DFT results

* PdBr2 (space group R-3): DFT (r2SCAN) density 5.20 g/cm^3, decomposition energy (negative if stable) -66 meV/atom, cohesive energy (E_coh) 2.68 eV/atom [observed: PdBr2 (P21/c): cohesive energy 2.47 eV per atom (heats of formation); PdBr2 (amorphous): density 5.173 g/cm³ (288 K)]
* PdPt2In2 (space group C2/c): DFT (r2SCAN) Bader volume averaged over Pd sites 16.9 Å³, Bader volume averaged over Pt sites 19.7 Å³, Bader volume averaged over In sites 14.8 Å³
* Co1 O8 S2 Sr1 (space group No. 148): r2SCAN+U shifted to the HSE06 gap ordinary index n_o at 589 nm (E ⊥ c) 1.72, refractive index n_c at 589 nm 1.70
* CuGa5Se8 (space group P-42m): hybrid DFT (HSE06) calculated bandgap energy 1.5 eV